1. SSc₄Se₄Te in C2/m: rev-vdW-DF2 cell volume V 490.0 Å³, number of formula units Z 2
2. PbO·2H2O in Cmc21: r²SCAN+rVV10 unit cell volume 363.8 Å³, number of atoms in the cell 32, volume per atom 11.37 Å³
3. InMoO₄ in P3̄m1: r2SCAN meta-GGA cell volume V 217.5 Å³, number of atoms in the cell 12
4. CdGd₂Se₄ in Fd3̄m: r2SCAN meta-GGA volume of the unit cell 1651 Å³, number of atoms in the cell 56